Computed values

Crystal  Space group  Method  Total magnetic moment per formula unit [μ_B]
NaAg3Ge2O6  P6322  DFT-r2SCAN  0.00
RbCuO  Cmcm  rev-vdW-DF2  0.00